With DFT-r2SCAN, we obtain for Ru4InSb12 (Im-3) an EFG asymmetry parameter η at the Sb site of 0.46, a magnitude of e²qQ/h at the Sb site of 265 MHz and a highest-frequency Sb NQR line of 76.6 MHz.
With DFT-r2SCAN, we obtain for Pd4Pt3Ag (C2/m) an EFG asymmetry parameter η at the Ag site of 0.18.
With DFT-r2SCAN, we obtain for LaMg2Zn4 (I4/mmm) an EFG asymmetry parameter η at the Zn site of 0.07, a magnitude of e²qQ/h at the Zn site of 6.19 MHz and a highest-frequency Zn NQR line of 1.85 MHz.
Calculations on HfPd$_2$Pt$_5$ (Fmmm, No. 69) with DFT-r2SCAN yield an EFG asymmetry parameter η at the Pd site of 0.75.
Calculations on CH6Cl5Hg2N3 (C2221) with r2SCAN+rVV10 yield an EFG asymmetry parameter η at the C site of 0.05.
With DFT-r2SCAN, we obtain for KBa4Sb3O12 (Im-3m) an EFG asymmetry parameter η at the Sb site of 0.00, a magnitude of e²qQ/h at the Sb site of 497 MHz and a highest-frequency Sb NQR line of 149 MHz.